Calculated properties

- tetragonal LaCo4Ge6 in I-42m: r2SCAN meta-GGA field gradient Vzz (La) 14.8 ×10²¹ V/m², field gradient's asymmetry (La) 0.00, quadrupole coupling size (La) 73.8 MHz, highest NQR line (La) 15.8 MHz, field gradient Vzz (Co) -3.05 ×10²¹ V/m², field gradient's asymmetry (Co) 0.38
- monoclinic Mg3RhGa4 in C2/m: r2SCAN meta-GGA field gradient Vzz (Rh) 5.96 ×10²¹ V/m², field gradient's asymmetry (Rh) 0.09
- Sr4Al6O12Te sodalite: r2SCAN meta-GGA field gradient Vzz (Te) 0.00 ×10²¹ V/m²
- hexagonal Y3Sc3NiTe2 in P-62m: r2SCAN meta-GGA field gradient Vzz (Ni) 4.61 ×10²¹ V/m², field gradient's asymmetry (Ni) 0.00, quadrupole coupling size (Ni) 18.1 MHz, highest NQR line (Ni) 9.03 MHz, field gradient Vzz (Te) -10.3 ×10²¹ V/m², field gradient's asymmetry (Te) 0.00